First-principles data

When Y2RuRh3Si4 [P-4m2] is calculated with r2SCAN meta-GGA, the C11 is 286 GPa, the C12 is 121 GPa, the C13 is 102 GPa, the C33 is 262 GPa, the C44 is 96.3 GPa and the C66 is 134 GPa.

We ran r2SCAN meta-GGA on ZrTa₃B₄ [Pmm2, no. 25] and found that its C11 is 528 GPa, its C12 is 160 GPa, its C13 is 147 GPa, its C22 is 493 GPa, its C23 is 145 GPa and its C33 is 443 GPa.

When Y2AgC [R-3m] is calculated with r2SCAN meta-GGA, the C11 is 144 GPa, the C12 is 44.2 GPa, the C13 is 51.4 GPa, the C33 is 97.2 GPa, the C44 is 34.3 GPa and the C14 is 11.8 GPa.

When BaCoS₂ [P1̄, no. 2] is calculated with r2SCAN meta-GGA, the C44 is 17.9 GPa, the C55 is 51.6 GPa, the C66 is 21.8 GPa, the C14 is 0.1 GPa, the C15 is -0.3 GPa and the C16 is 0.6 GPa.

When Y₂Pd₃PtAl₂ [P3m1, no. 156] is calculated with r2SCAN meta-GGA, the C11 is 183 GPa, the C12 is 106 GPa, the C13 is 81.9 GPa, the C33 is 159 GPa, the C44 is 41.4 GPa and the C14 is 0.5 GPa.

When K₅AuO₂I₂ [Pbam, no. 55] is calculated with r2SCAN+rVV10, the C44 is 16.1 GPa, the C55 is 15.9 GPa and the C66 is 20.9 GPa.

We ran r2SCAN meta-GGA on TiRh₆Zn₅ [Cmmm, no. 65] and found that its C44 is 106 GPa, its C55 is 104 GPa and its C66 is 57.1 GPa.

When Sr₂AgBiS₄ [P2/m, no. 10] is calculated with r2SCAN+rVV10, the C44 is 28.9 GPa, the C55 is 30.3 GPa, the C66 is 29.6 GPa, the C15 is -9.8 GPa, the C25 is 6.3 GPa and the C35 is -0.3 GPa.